DFT results

| crystal | space group | functional | ω_upper/ω_lower of the lowest phonon gap (r2SCAN, 1 if none) | single-axis r.m.s. atomic displacement √⟨u²⟩ of Pt at T = 0 K (r2SCAN meta-GGA) [Å] | Pt-sublattice mean force constant at the r2SCAN level [N/m] | single-axis r.m.s. atomic displacement √⟨u²⟩ of Pt at T = 298 K (r2SCAN meta-GGA) [Å] |
|---|---|---|---|---|---|---|
| cubic Pt | Fm-3m | r2SCAN, harmonic | 1 | 0.02982 | 176 | 0.075 |